First-principles data

NbVN$_2$ (No. 156) by GGA-PBEsol → unit cell volume 46.43 Å³, number of formula units Z 1
CaAl2La (Fm-3m) by GGA-PBEsol → unit cell volume 409.2 Å³, number of atoms in the cell 16
K5AlS4 (I-4) by r2SCAN meta-GGA → unit cell volume 630.0 Å³, number of atoms in the cell 20
TiCr$_2$ (No. 139) by r2SCAN meta-GGA → unit cell volume (6 atoms) 85.32 Å³
Sr$_4$PdAg$_3$ (No. 166) by PET-OMat-S (machine-learned potential) → unit cell volume (hexagonal axes, Z = 3) 705.1 Å³
Li2CdUSe4 (P2/m) by r2SCAN meta-GGA → unit cell volume (8 atoms) 182.8 Å³, volume per atom 22.85 Å³
RbTiBr$_3$ (No. 194) by r2SCAN+rVV10 → unit cell volume (Z = 2) 298.6 Å³
D022-TiGa$_3$ (No. 139) by rev-vdW-DF2 → unit cell volume (Z = 2) 124.7 Å³
Ge$_6$SiC (No. 156) by GFN1-xTB (tight binding) → unit cell volume (Z = 1) 169.9 Å³, volume per atom 21.24 Å³
MnSnH$_3$ (No. 63) by DFT-LDA → unit cell volume (Z = 4) 177.1 Å³, volume per atom 8.853 Å³
L12 PdAu$_3$ (No. 221) by vdW-DF2 → unit cell volume (Z = 1) 78.89 Å³, volume per atom 19.72 Å³
HfTiGe2Si2 (C2) by r2SCAN meta-GGA → unit cell volume (12 atoms) 190.7 Å³